ScMn$_{7}$Fe$_{5}$ (Cm) was studied in r2SCAN meta-GGA, where its unit-cell volume (26 atoms) equals 359.6 Å³ and its volume per atom equals 13.83 Å³.
GaP was studied in DFT (PBE), where its unit-cell volume (8 atoms) equals 166.9 Å³ and its volume per atom equals 20.86 Å³.